DFT results

crystal	symmetry	case	method	result	experiment
NiCoMnSe3	P21/m	-	r2SCAN+rVV10	ΔE_hull 109 meV atom⁻¹; atomization energy per atom 4.01 eV atom⁻¹; N(EF) 0.37 per eV per atom; bare Sommerfeld coefficient 5.22 mJ/(mol K²); crystal density 5.96 g/cm^3	-
Pt3Si	I4/mcm, tetragonal	-	DFT (r2SCAN)	ΔE_hull 109 meV atom⁻¹; atomization energy per atom 5.92 eV atom⁻¹; N(EF) 0.19 per eV per atom; bare Sommerfeld coefficient 1.84 mJ/(mol K²); crystal density 17.28 g/cm^3; formation enthalpy with spin-orbit coupling -0.463 eV atom⁻¹	Pt3Si (phase not stated): formation enthalpy = -210.9 kJ/mol; Pt3Si (α, low-temperature, GePt3 type, C2/m): density = 17.56 g/cm³
Sc4V2Al3C3	C2/c, monoclinic	-	DFT (r2SCAN)	ΔE_hull 94 meV atom⁻¹; atomization energy per atom 5.49 eV atom⁻¹; N(EF) 0.49 per eV per atom; bare Sommerfeld coefficient 13.9 mJ/(mol K²); crystal density 3.64 g/cm^3	-
Hf2Zr2Al3	P6/mmm, hexagonal	-	DFT (r2SCAN)	ΔE_hull 26 meV atom⁻¹; atomization energy per atom 5.45 eV atom⁻¹; N(EF) 0.46 per eV per atom; bare Sommerfeld coefficient 7.49 mJ/(mol K²); crystal density 7.57 g/cm^3; formation enthalpy with spin-orbit coupling -0.463 eV atom⁻¹	-
Ca3AgZn	P21/m, monoclinic	-	DFT (r2SCAN)	ΔE_hull 13 meV atom⁻¹; atomization energy per atom 2.35 eV atom⁻¹; N(EF) 0.65 per eV per atom; bare Sommerfeld coefficient 7.60 mJ/(mol K²); crystal density 3.34 g/cm^3	-
Mg2NiAg	Fm-3m	-	PBEsol+DMFT	linear specific heat coefficient γ 4.520 mJ/(mol K²)	-
Mo2N	P-31m, trigonal	constrained to the Ta2N lattice	PBEsol+DMFT	linear specific heat coefficient γ 6.270 mJ/(mol K²)	-
Y9Mg4Co	P63/mmc	-	DFT (r2SCAN)	ΔE_hull 0.0 meV atom⁻¹; atomization energy per atom 3.57 eV atom⁻¹; N(EF) 0.67 per eV per atom; bare Sommerfeld coefficient 22.3 mJ/(mol K²); crystal density 4.00 g/cm^3	-
Ni2VGe	P4/mmm	-	DFT (r2SCAN)	ΔE_hull 103 meV atom⁻¹; atomization energy per atom 4.69 eV atom⁻¹; N(EF) 0.53 per eV per atom; bare Sommerfeld coefficient 5.00 mJ/(mol K²); crystal density 8.25 g/cm^3	-
Ni2Pd2Si	Cmmm, orthorhombic	-	PBEsol+DMFT	linear specific heat coefficient γ 10.600 mJ/(mol K²)	-
LaCoPb6	P4/mmm, tetragonal	-	PBEsol+DMFT	linear specific heat coefficient γ 23.328 mJ/(mol K²)	-
AgGa4	Cmcm, orthorhombic	-	DFT (r2SCAN)	ΔE_hull 65 meV atom⁻¹; atomization energy per atom 2.78 eV atom⁻¹; N(EF) 0.29 per eV per atom; bare Sommerfeld coefficient 3.40 mJ/(mol K²); crystal density 6.87 g/cm^3	-